formula; space group; case; functional; total magnetic moment change ΔM upon vacancy formation [μB]
Li7MgGa3Al4O15; C2/m; neutral Ga vacancy; r2SCAN meta-GGA; 2.99
N₄TaZr₄; I4/m; neutral Va_N; r2SCAN meta-GGA; 0.00
Ca₄O₅V; I4/m; neutral Va_V; r²SCAN+U; 1
CoCr2O6; P42/mnm; neutral O vacancy; r2SCAN meta-GGA; 0.00